CrIr2 (Cmcm, orthorhombic) by r2SCAN meta-GGA => net magnetic moment μ 0.00 μ_B/atom